DFT results

Q: What does r2SCAN meta-GGA give for rhombohedral Ni<sub>3</sub>Ge<sub>2</sub> in R-3m, no. 166?
A: The reflectance at 450 nm is 48 %, the reflectance at 550 nm is 60 %, the reflectance at 633 nm is 67 % and the reflectance at 650 nm is 67 %.

Task: estimate the r2SCAN meta-GGA result for tetragonal In<sub>2</sub>Pt<sub>8</sub>P in P4/mmm, no. 123.
Answer: reflectance at 450 nm 61 %, reflectance at 550 nm 63 %, reflectance at 633 nm 65 % and reflectance at 650 nm 65 %

Task: estimate the r2SCAN meta-GGA result for monoclinic ZnCa<sub>2</sub>Ge<sub>2</sub> in C2/m, no. 12.
Answer: reflectance at 450 nm 54 %, reflectance at 550 nm 50 %, reflectance at 633 nm 49 % and reflectance at 650 nm 48 %

Q: What does r2SCAN meta-GGA give for tetragonal Al<sub>3</sub>TaTi<sub>4</sub> in P4/mmm, no. 123?
A: The reflectance at 450 nm is 53 %, the reflectance at 550 nm is 56 %, the reflectance at 633 nm is 55 % and the reflectance at 650 nm is 55 %.

Task: estimate the r2SCAN meta-GGA result for tetragonal Pt<sub>9</sub>Pd<sub>2</sub>Ir in P4/mmm, no. 123.
Answer: reflectance at 450 nm 73 %, reflectance at 550 nm 77 %, reflectance at 633 nm 79 % and reflectance at 650 nm 79 %

Q: What does r2SCAN meta-GGA give for tetragonal Cu<sub>2</sub>SrSi<sub>2</sub> in I4/mmm, no. 139?
A: The reflectance at 450 nm is 37 %, the reflectance at 550 nm is 37 %, the reflectance at 633 nm is 41 % and the reflectance at 650 nm is 42 %.

Task: estimate the r2SCAN meta-GGA result for rhombohedral Al<sub>7</sub>Ag<sub>2</sub>Y<sub>2</sub>Sr in R-3m, no. 166.
Answer: reflectance at 450 nm 57 %, reflectance at 550 nm 60 %, reflectance at 633 nm 58 % and reflectance at 650 nm 58 %

Task: estimate the r2SCAN+rVV10 result for Sr3Ag2Bi4 in C2/m.
Answer: reflectance at 450 nm 47 %, reflectance at 550 nm 43 %, reflectance at 633 nm 40 % and reflectance at 650 nm 40 %

Q: What does r2SCAN meta-GGA give for Mg2Cu3Ge in R-3m?
A: The reflectance at 450 nm is 65 %, the reflectance at 550 nm is 70 %, the reflectance at 633 nm is 75 % and the reflectance at 650 nm is 75 %.

Task: estimate the r2SCAN meta-GGA result for orthorhombic BiIn<sub>2</sub>Au<sub>7</sub> in Cmmm, no. 65.
Answer: reflectance at 450 nm 66 %, reflectance at 550 nm 69 %, reflectance at 633 nm 71 % and reflectance at 650 nm 71 %

Task: estimate the r2SCAN meta-GGA result for Ca2YAg3 in Cmmm.
Answer: reflectance at 450 nm 40 %, reflectance at 550 nm 57 %, reflectance at 633 nm 47 % and reflectance at 650 nm 48 %

Q: What does r2SCAN meta-GGA give for rhombohedral Mg<sub>8</sub>Ca<sub>3</sub>Sr in R3m, no. 160?
A: The reflectance at 450 nm is 54 %, the reflectance at 550 nm is 81 %, the reflectance at 633 nm is 85 % and the reflectance at 650 nm is 85 %.

Task: estimate the r2SCAN meta-GGA result for orthorhombic CoTaSi in Pnma, no. 62.
Answer: reflectance at 450 nm 50 %, reflectance at 550 nm 52 %, reflectance at 633 nm 52 % and reflectance at 650 nm 52 %

Task: estimate the r2SCAN meta-GGA result for tetragonal platinum monosilicide in P4/nmm, no. 129.
Answer: reflectance at 450 nm 43 %, reflectance at 550 nm 46 %, reflectance at 633 nm 47 % and reflectance at 650 nm 47 %

Q: What does r2SCAN meta-GGA give for tetragonal AgRh<sub>3</sub>Y<sub>4</sub> in P4/mmm, no. 123?
A: The reflectance at 450 nm is 35 %, the reflectance at 550 nm is 45 %, the reflectance at 633 nm is 56 % and the reflectance at 650 nm is 59 %.

Q: What does r2SCAN meta-GGA give for ScRh5In4 in P4/mmm?
A: The reflectance at 450 nm is 42 %, the reflectance at 550 nm is 47 %, the reflectance at 633 nm is 50 % and the reflectance at 650 nm is 50 %.

Task: estimate the r2SCAN meta-GGA result for cubic YKB<sub>12</sub> in Fm-3m, no. 225.
Answer: reflectance at 450 nm 33 %, reflectance at 550 nm 35 %, reflectance at 633 nm 31 % and reflectance at 650 nm 30 %

Q: What does r2SCAN meta-GGA give for tetragonal Sn<sub>4</sub>In<sub>3</sub>AgBa<sub>2</sub> in P-4m2, no. 115?
A: The reflectance at 450 nm is 58 %, the reflectance at 550 nm is 56 %, the reflectance at 633 nm is 58 % and the reflectance at 650 nm is 58 %.

Task: estimate the r2SCAN meta-GGA result for rhombohedral Sn<sub>2</sub>AlPd<sub>4</sub>Ca in R-3m, no. 166.
Answer: reflectance at 450 nm 41 %, reflectance at 550 nm 54 %, reflectance at 633 nm 66 % and reflectance at 650 nm 66 %

Task: estimate the r2SCAN meta-GGA result for tetragonal GaCu<sub>8</sub> in I4/mmm, no. 139.
Answer: reflectance at 450 nm 55 %, reflectance at 550 nm 67 %, reflectance at 633 nm 84 % and reflectance at 650 nm 86 %

Q: What does r2SCAN meta-GGA give for trigonal Ir<sub>2</sub>HfSc<sub>2</sub> in P-3m1, no. 164?
A: The reflectance at 450 nm is 51 %, the reflectance at 550 nm is 53 %, the reflectance at 633 nm is 50 % and the reflectance at 650 nm is 49 %.

Q: What does r2SCAN meta-GGA give for tetragonal Pd<sub>6</sub>HfLa in P4/mmm, no. 123?
A: The reflectance at 450 nm is 58 %, the reflectance at 550 nm is 59 %, the reflectance at 633 nm is 55 % and the reflectance at 650 nm is 54 %.

Task: estimate the r2SCAN meta-GGA result for Ti2V3Ru in P63/mmc.
Answer: reflectance at 450 nm 55 %, reflectance at 550 nm 57 %, reflectance at 633 nm 61 % and reflectance at 650 nm 63 %